First-principles data

crystal & space group & case & theory & result \\
\hline
Zn(Ga$_{0.75}$Rh$_{0.25}$)$_2$O$_4$ & No. 227 & substitutionally disordered alloy & HSE06 hybrid DFT & calculated band-gap energy (incl. SOC) 3.27 eV \\
La$_2$Ga$_2$IBr & No. 156 & - & HSE06 hybrid DFT & calculated band-gap energy (incl. SOC) 0.00 eV \\
Ac$_2$Fe$_2$Ge$_2$C & No. 12 & - & r2SCAN meta-GGA & calculated band-gap energy (incl. SOC) 0.00 eV \\
Eu$_2$PuMoO$_6$ & No. 12 & - & r²SCAN+U & calculated band-gap energy (incl. SOC) 0.00 eV \\
PuAsOSe$_2$ & No. 49 & - & r2SCAN meta-GGA & calculated band-gap energy (incl. SOC) 0.00 eV \\
ZnPbP$_{14}$ & No. 62 & - & r2SCAN meta-GGA & calculated band-gap energy (incl. SOC) 1.46 eV \\
Sr$_{24}$Hf$_6$O$_{35}$Te & No. 1 & - & HSE06 hybrid DFT & calculated band-gap energy (incl. SOC) 3.97 eV \\
CaSn$_{0.75}$Zr$_{0.25}$O$_3$ & No. 62 & substitutionally disordered alloy & HSE06 hybrid DFT & calculated band-gap energy (incl. SOC) 4.75 eV; calculated direct band gap 4.89 eV \\
GaSeS (S content 75%) & No. 194 & substitutionally disordered alloy & HSE06 hybrid DFT & calculated band-gap energy (incl. SOC) 2.23 eV; calculated direct band gap 2.54 eV; calculated E$_g$ bowing factor -0.02 eV \\
Y$_4$BiTe$_3$ & No. 139 & - & r²SCAN+rVV10 & calculated band-gap energy (incl. SOC) 0.00 eV \\
Hf$_2$Te$_3$ & No. 148 & - & HSE06 hybrid DFT & calculated band-gap energy (incl. SOC) 0.00 eV \\
Sr$_2$IrZn$_2$ & No. 12 & - & r2SCAN meta-GGA & calculated band-gap energy (incl. SOC) 0.00 eV \\
Sc$_6$CuSb$_2$ & No. 189 & - & r2SCAN meta-GGA & calculated band-gap energy (incl. SOC) 0.00 eV \\
Tl3Bi2MnSe6 & C2/m & - & r²SCAN+rVV10 & calculated band-gap energy (incl. SOC) 0.00 eV \\
Mg$_3$TaRh$_4$ & No. 47 & - & r2SCAN meta-GGA & calculated band-gap energy (incl. SOC) 0.00 eV \\
BaAu$_2$BiP & No. 11 & - & HSE06 hybrid DFT & calculated band-gap energy (incl. SOC) 0.00 eV \\
Mg$_8$Hg$_{16}$Cd$_7$ZnS$_{32}$ & No. 121 & - & HSEsol & calculated band-gap energy (incl. SOC) 1.66 eV; crystallographic density D$_x$ 5.71 g/cc; energy relative to competing phases 20 meV/atom \\
AuRhTe$_2$ & No. 166 & - & HSE06 hybrid DFT & calculated band-gap energy (incl. SOC) 0.00 eV \\
Sc$_2$Mg$_2$PtAuZn$_2$ & No. 115 & - & r2SCAN meta-GGA & calculated band-gap energy (incl. SOC) 0.00 eV \\
FeRh$_3$Ir$_{12}$ & No. 123 & - & r2SCAN meta-GGA & calculated band-gap energy (incl. SOC) 0.00 eV \\
YSc$_3$Pt$_4$ & No. 123 & - & r2SCAN meta-GGA & calculated band-gap energy (incl. SOC) 0.00 eV \\
SrSn$_2$As$_2$ & No. 166 & - & r²SCAN+rVV10 & calculated band-gap energy (incl. SOC) 0.00 eV \\
Sc$_6$Sb$_2$TeSe$_3$ & No. 12 & - & HSE06 hybrid DFT & calculated band-gap energy (incl. SOC) 0.00 eV \\
SrPdSnSb & No. 63 & - & r²SCAN+rVV10 & calculated band-gap energy (incl. SOC) 0.00 eV \\